Simulation summary

r2SCAN meta-GGA run on CoPtZnZr (F-43m, cubic) finished: volume = 15 Å³ per atom
r2SCAN+rVV10 run on K3P (10-10) covered by BAs (111)B finished: work of separation = 1.42 J m-2, shortest nearest-neighbour distance across the interface = 2.30 angstrom
r2SCAN with HSE06 band edges run on stannite CZGS (I-42m, tetragonal), Va_Ge center finished: lattice relaxation energy for hole capture by the -2 charge state = 0.09 eV, PL FWHM (300 K, hole capture, initial charge -2) = 0.16 eV
r2SCAN meta-GGA run on Li4O5Se (C2/c, monoclinic), at T = 600 K finished: median mean free path of heat carriers = 17 nm, median group speed of heat-conducting phonon modes = 3.8 km/s, median heat-carrier lifetime = 4.0 ps
r2SCAN meta-GGA run on BeMgO4Zn2 (I-42m, tetragonal) finished: powder SHG coefficient = 1.83 pm/V, maximum second-order NLO coefficient d for co-polarized fundamental and SH waves = 2.49 pm/V, Miller coefficient = 0.117 pm/V
r2SCAN meta-GGA run on Mg3IrIn3 (P63/mmc) finished: unscreened intraband plasma energy = 4.77 eV, smallest principal Drude plasma energy ħω_p = 4.27 eV, lowest plasmon frequency = 12.34 eV, plasmonic FOM (−Re ε/Im ε) at 633 nm = 0.39, solar absorptance αs (opaque) = 33 %, visible transmittance T_vis at a film thickness of 10 nm = 19 %
r2SCAN meta-GGA run on In2Li3O6Tl (C2/m, monoclinic) finished: dNN(Li–O) = 2.15 angstrom, dNN(In–O) = 2.19 angstrom, dNN(Tl–O) = 2.28 angstrom
GW (G₀W₀@r2SCAN) run on Ba2SrSi6O12N2 (P-3) finished: calculated lowest direct bandgap = 7.78 eV, QP renormalization factor Z_VBM = 0.81, quasi-particle pole strength at the conduction band bottom = 0.87, calculated Eg (with SOC) = 7.56 eV, calculated direct band gap with SOC = 7.78 eV